When rhombohedral Cu3HfO12Ta3 in #148 is calculated with r²SCAN (remark: the magnetic order is undecided), the magnetic moment is 2.00 μB per formula unit. When monoclinic BiO4Sc in #13 is calculated with r2SCAN+rVV10, the magnetic moment is 0.00 μB per formula unit.